Computed values

When Mn1 Ni3 Sn8 [P422, No. 89] is calculated with MACE-MPA-0 (machine-learned potential), the cell volume V is 237.0 Å³, the number of formula units Z is 1 and the volume per atom is 19.75 Å³.
We ran r2SCAN on Ir4Zn2GaSi [R-3m] and found that its cell volume V (hexagonal axes) is 319.7 Å³, its number of atoms in the cell is 24 and its volume per atom is 13.32 Å³.